According to HISS, a cobalt-for-germanium substitution ($\mathrm{Co_{Ge}}$) (site 1 of 2) in Ge$_{3}$Te$_{4}$ in R$\bar{3}$m (site fraction 1/12) has a density of states within about 0.4 eV of the Fermi level of 0.372 states/eV per atom.
According to r²SCAN+rVV10 with HSE06 band edges, Ag(111) bonded to LiYF$_{4}$(112) has an electron barrier of 4.13 eV.